Simulation summary

[r2SCAN + SOC] CeHf7O16 [P1], electrons (remark: The undoped crystal's own electrons and holes change the coefficient by 10 μV/K or more up to 10¹⁸ per cm³ at 900 K, and the second set's often at heavier doping and lower temperature too. Those values hang on the gap, and on giving electrons and holes the same relaxation time. r2SCAN usually makes a gap too narrow. HSE06 gives these bands a gap of 3.56 eV; The electrons are so heavy that they may hop rather than move in bands, which the calculation assumes): largest ratio of power factor to scattering time at 300 K = 0.073 ×10¹⁰ W/(m K² s), largest ratio of power factor to scattering time at 600 K = 0.065 ×10¹⁰ W/(m K² s), largest ratio of power factor to scattering time at 900 K = 0.079 ×10¹⁰ W/(m K² s)
[r2SCAN+rVV10] BaLa₂Se₄ [Cmcm]: La–Se nearest-neighbor distance = 2.90 Å, Ba–Se nearest-neighbor distance = 3.18 Å
[DFT (r2SCAN)] WCo₃ [P6̄m2]: net magnetization = 1.21 μ_B/atom
[DFT (LDA)] TiZr2S2Se4 [C2/m]: formation energy = -1.43 eV/atom
[r2SCAN+rVV10] Mo₂TiS₂Se₄ [P3̄m1], at the lattice parameters of Hf₂TiS₂Se₄: DOS within ~0.2 eV of E_F = 0.526 states/eV per atom
[r2SCAN+U] NiAu₂GeO₄ [P2/m], absolute temperature 600 K: κ_L,a = 6.6 W/m·K, lattice thermal conductivity κ_l in the b direction = 8.1 W/m·K, κ_L,c = 9.7 W/m·K
[DFT (r2SCAN)] B2 YIr [Pm3̄m]: shear modulus = 46.1 GPa, Young's modulus = 124 GPa, Poisson's coefficient ν = 0.35, mass density = 11.7 g/cm³, bulk modulus of elasticity = 137 GPa, universal anisotropy index A^U = 0.43
[r2SCAN + SOC] Zr(HPO₃)₂ [P3̄], conduction electrons: absolute Seebeck coefficient S(T = 300 K) at doping level N = 1e+18 cm⁻³ = -545 μV K⁻¹, absolute Seebeck coefficient S(T = 300 K) at doping level N = 1e+19 cm⁻³ = -348 μV K⁻¹, absolute Seebeck coefficient S(T = 300 K) at doping level N = 1e+20 cm⁻³ = -168 μV K⁻¹, absolute Seebeck coefficient S(T = 300 K) at doping level N = 1e+21 cm⁻³ = -57 μV K⁻¹
[r2SCAN+U] K₂InNpBr₆ [P2₁/c]: saturation magnetization = 0.13 T
[r2SCAN+U] Mn2O3F [Amm2], at 300 K: median heat-carrier speed in the most thermally conductive direction = 3.8 km/s, median lifetime of phonons carrying heat along the best-conducting direction = 6.6 ps
[r2SCAN+rVV10] SrNiZnGe₂ [I4mm]: volume = 18.7 Å³ per atom
[r2SCAN+rVV10] film of AgI(100) (F4̄3m) on Te(101̄0) (P3₁21): work of separation W_sep = 0.28 J m⁻², minimum interfacial distance = 2.76 Å, interface dipole potential step ΔV = 1.35 eV
[r2SCAN+rVV10] RbK₂Ag₃P₂ [R3̄m]: calculated band-gap energy = 1.31 eV
[DFT (r2SCAN)] Sc2HfFe9 [R-3m]: ⟨q_Bader⟩(Sc) = 1.44 e, ⟨q_Bader⟩(Hf) = 1.56 e, ⟨q_Bader⟩(Fe) = -0.49 e
[DFT (r2SCAN)] Ca₂HgSn [Fm3̄m] (remark: doubtful: the gap is so narrow that the bands may be crossed or inverted): calculated band-gap energy = 0.14 eV
[r2SCAN+rVV10] CuMn2InSe4 [I-42m]: net magnetization = 0.00 μ_B/atom
[optPBE-vdW] UBN [Cmcm], (100) slab, film 5.3 angstroms in thickness: DOS within ~0.2 eV of E_F = 1.697 states/eV per atom
[DFT (r2SCAN)] A15 Mo₃Ge [Pm3̄n]: net magnetization = 0.00 μ_B/atom
[r2SCAN+rVV10] C(0001) (graphite structure) covered by Sr(001): film–substrate separation = 2.39 Å
[DFT (LDA)] Te₂Se [R3m]: calculated direct band gap = 0.682 eV
[DFT (r2SCAN)] Rh3In3Ge4 [Im-3m]: volume = 18.2 Å³ per atom
[r2SCAN+rVV10 with HSE06 band edges] Ag₂CdSnS₄ [Pc], N at the S position, 2a site at (0.86, 0.18, 0.5): unpaired electron number in the q = 0 state = 1, unpaired electron number in the q = -1 state = 0.00
[r2SCAN with HSE06 band edges] krieselite (Al₂GeO₄F₂), Cl at the O position, 4c position, (x, y, z) = (0.03, 0.25, 0.28): charge-state transition level (0/+) referenced to the VBM = 4.63 eV, charge-state transition level (0/+) under the CBM = 1.83 eV, charge-state transition level (-/0) referenced to the VBM = 5.13 eV, charge-state transition level (-/0) under the CBM = 1.34 eV
[DFT (r2SCAN)] Ba₂YVO₆ [Fm3̄m]: volume = 14.1 Å³ per atom